Calculations on HfOsGe (P-62m) with r2SCAN meta-GGA yield a D(E_F) of 0.39 per eV per atom.

With r2SCAN meta-GGA, we obtain for AlAuSc₂ (P4/mmm) a D(E_F) of 0.51 per eV per atom.

With r2SCAN meta-GGA, we obtain for Mg₃AgSe₄ (Pm3̄m) a D(E_F) of 0.16 per eV per atom.

With r2SCAN meta-GGA, we obtain for SnFe₄Sc (F4̄3m) a D(E_F) of 1.24 per eV per atom.

Calculations on Sn₂Ga₃RhSc₃ (P6̄2m) with r2SCAN meta-GGA yield a D(E_F) of 0.28 per eV per atom.

With r2SCAN meta-GGA, we obtain for Os₄Y₃Si₁₂ (Cmce) a D(E_F) of 0.20 per eV per atom.

With r2SCAN meta-GGA, we obtain for Zn₅VTi₆ (Cmmm) a D(E_F) of 0.49 per eV per atom.

With r²SCAN+rVV10, we obtain for Pd3Te4 (R-3m) a D(E_F) of 0.38 per eV per atom.

With r²SCAN+rVV10, we obtain for SnAuTe₄ (P2/m) a D(E_F) of 0.38 per eV per atom.

With r2SCAN meta-GGA, we obtain for SrAu2Al2 (I4/mmm) a D(E_F) of 0.49 per eV per atom.

Calculations on Rh₅Ge₃ (Pbam) with r2SCAN meta-GGA yield a D(E_F) of 0.61 per eV per atom.

With r2SCAN meta-GGA, we obtain for C15 V₂Ta (Fd3̄m) a D(E_F) of 1.72 per eV per atom.